Computed values

According to r²SCAN+rVV10, Tl2Cd3PoTe3 (space group P21/m) has a net magnetic moment of 0.00 μB per formula unit.
At the DFT (PBE) level, LuCoIn4 (space group P2/m) shows a net magnetic moment of 0.00 μB per formula unit.